Calculated properties

GeF2 (#62) by GW (G0W0 from r2SCAN) -> calculated band gap 6.94 eV
Rb3AcPu2S6 (#12) by r2SCAN+rVV10 -> mean Bader charge (Rb) 0.80 e, mean Bader charge (Ac) 2.05 e, mean Bader charge (Pu) 1.84 e, mean Bader charge (S) -1.35 e
HgGa2S2 (#58) by r2SCAN+rVV10 -> volume 22.2 Å³ per atom
Sc4Al3 (#191) by r2SCAN -> resistivity times mean free path along worst axis 11.8 ×10⁻¹⁶ Ω m², spin polarisation of current -12 %
C6H2ClLi2N9 (#1) by r2SCAN+rVV10 shifted to the HSE06 gap -> onset of direct absorption at 1 per μm 3.85 eV, calculated onset above band gap 0.02 eV, onset of direct absorption at 10 per μm 3.92 eV, direct absorption at 589 nm 0.00 per μm, efficiency of an ideal solar cell 0.5 μm thick by direct absorption 0.2 %
La4InGa (#12) by r2SCAN -> net moment 0.00 μB per atom
Fm-3m TiN(100) on I4/mmm XeF2(101) by r2SCAN+rVV10 -> shortest distance across 1.78 Å, interface dipole -2.39 eV
Cs3TlBi2 (#72) by r2SCAN+rVV10 -> bulk over shear modulus 1.96, longitudinal sound speed 1.77 km/s, transverse sound speed 0.97 km/s, mean sound speed 1.08 km/s, Debye temperature 88 K, minimum lattice thermal conductivity 0.15 W/(m K)
Dy5Ni2Sb (I4/mcm) by r2SCAN -> volume 23.9 Å³ per atom
Zn2Sn2SbAs3 (C2), (100) surface, ending in half a plane of SbAs over ZnSn, from the bulk band edges by HSE06 -> surface ionization energy 4.99 eV
Y2Si2O7 (P21/m), P on Si's site, site 2e at 0.71 0.25 0.13 by DD-RSH-CAM -> transition level above valence band (+1/-1) 6.49 eV, transition level below conduction band (+1/-1) 2.58 eV
Y2Ni2Ga (#71) by r2SCAN -> interband ε2 (3 eV) 10, interband ε2 (5 eV) 6.8
Na8As2Te (#71) by r2SCAN+rVV10 -> electron density of states mass 0.13 m_e, effective density of conduction states at 300 K 1.2e+18 per cm³, distance to the next conduction band 1.55 eV, hole mass 0.81 m_e, hole density of states mass 1.6 m_e, effective density of valence states at 300 K 5.2e+19 per cm³
CdNb2O6 (#12), (001) in-plane biaxial strain of -2.4% by DSH -> calculated band gap 5.97 eV
Cd2PI (#122) by r2SCAN+rVV10 -> bulk modulus 38 GPa
C13H14CdCl2N2 (#13) by r2SCAN+rVV10 shifted to the HSE06 gap -> onset of direct absorption at 1 per μm 4.19 eV, calculated onset above band gap 0.36 eV, onset of direct absorption at 10 per μm 4.30 eV, direct absorption at 589 nm 0.00 per μm, efficiency of an ideal solar cell 0.5 μm thick by direct absorption 0.0 %